Al₄CoLa₂Ge₂ in I4/mmm, #139 | r2SCAN | unit cell volume (18 atoms) 362.0 Å³ | volume per atom 20.11 Å³
Mn₂TbSi₂ in I4/mmm, #139 | PBE | unit cell volume (10 atoms) 157.6 Å³ | volume per atom 15.76 Å³
CuSbS₃ in R3̄, #148 | HSE06 | volume of the conventional unit cell (hexagonal axes, 30 atoms) 694.2 Å³
lead difluoride in P6̄2m, #189 | r²SCANh | unit-cell volume 139.0 Å³ | number of formula units Z 3
PbTh in I4₁/amd, #141 | r2SCAN | unit cell volume (Z = 4) 246.2 Å³ | volume per atom 30.78 Å³
InAg₅ in P6̄2m, #189 | r2SCAN | cell volume V 107.6 Å³ | number of formula units Z 1
C₁₆H₄F₆N₂S₂ in P1̄, #2 | r²SCAN+D3(BJ) | cell volume V 351.9 Å³ | number of formula units Z 1
ordered Cd₀.₅Mg₀.₅Te in P3m1, #156 | PBEsol | unit cell volume 135.5 Å³ | number of atoms in the cell 4
Al₆Ir₂CoNb₂Ti in Cmmm, #65 | HISS | unit cell volume 344.7 Å³ | number of atoms in the cell 24
InPd₃NiSc in R3m, #160 | PET-OMat-S (machine-learned potential) | unit cell volume (hexagonal axes, 18 atoms) 298.4 Å³
Gd3Pd6Ga2 in Im-3m | r2SCAN | unit-cell volume 846.6 Å³ | number of formula units Z 4
Sc₂SiSe in C2/m, #12 | PBEsol | cell volume 158.1 Å³ | number of atoms in the cell 8 | volume per atom 19.76 Å³
Ag₃SbS₄ in I4̄2m, #121 | r2SCAN | unit cell volume 388.0 Å³ | number of formula units Z 2
VK₂Br₃F in Immm, #71 | PET-OMat-S (machine-learned potential) (remark: not the ground state) | volume of the conventional unit cell 394.7 Å³ | number of atoms in the cell 14
LiCo2Si in Fm-3m | LDA | unit cell volume (Z = 4) 154.7 Å³ | volume per atom 9.671 Å³
C54 TiSi2 in Fddd | PBE | volume of the conventional unit cell (24 atoms) 341.1 Å³
cubic lithium bismuthide in Fm3̄m, #225 | PBEsol | volume of the conventional unit cell (16 atoms) 297.4 Å³
hcp iron in P6₃/mmc, #194 | vdW-DF3-opt1 | cell volume (2 atoms) 19.68 Å³ | volume per atom 9.842 Å³
MgCl₂·H₂O in P2₁, #4 | r2SCAN | volume of the conventional unit cell 182.6 Å³ | number of atoms in the cell 12
GaFeCsF₆ in P312, #149 | r2SCAN | volume of the unit cell (9 atoms) 162.0 Å³ | volume per atom 18.00 Å³
tetragonal strontium stannate | PET-OMat-S (machine-learned potential) | conventional cell volume (Z = 4) 275.2 Å³ | volume per atom 13.76 Å³
ordered SnS₁.₅Se₀.₅ in P3m1, #156 | PBE+D3(BJ) | volume of the conventional unit cell (6 atoms) 139.0 Å³
RuZnTlCl₆ in P312, #149 | r²SCAN+rVV10 | unit cell volume 235.6 Å³ | number of atoms in the cell 9
cubic perovskite barium titanium oxide | MACE-MPA-0 (machine-learned potential) | volume of the unit cell (Z = 1) 65.52 Å³
AlCu₃Ag₃ in R3m, #160 | SevenNet-l3i5 (machine-learned potential) | volume of the unit cell (hexagonal axes, 21 atoms) 317.3 Å³
Re₃Ba₅O₁₅F in P6₃cm, #185 | r2SCAN | cell volume (Z = 2) 804.0 Å³
Mn3OF5 in Cmmm | r2SCAN | volume of the conventional unit cell (36 atoms) 443.5 Å³ | volume per atom 12.32 Å³
Zn₂ZrGe in I4/mmm, #139 | PBEsol | unit-cell volume (Z = 2) 133.9 Å³
Ga2Al2N3As in Cmm2 | PBEsol | volume of the unit cell 214.4 Å³ | number of formula units Z 2
antiperovskite Na₃OCl | PET-OMAD-S (machine-learned potential) | unit cell volume 90.36 Å³ | number of formula units Z 1
CaNb2O6 in Pbcn | optB86b-vdW | unit-cell volume (Z = 4) 452.2 Å³
IrMnSi in Pnma, #62 | r2SCAN | conventional cell volume 170.6 Å³ | number of atoms in the cell 12